Computed values

tetragonal CoMn3 (space group P4/mmm) / r²SCAN / Js: 1.06 T / spin polarization at the Fermi level: 6 %